First-principles data

Formula & Symmetry & Functional & Remark & Longitudinal optical phonon frequency at the Γ point [cm^-1] \\
\hline
TiN & - & rev-vdW-DF2 & the same as its TO mode, since it is a metal in this method & 526 \\
perovskite KMgF3 & Pm-3m & DFT-r2SCAN & the highest of several & 565 \\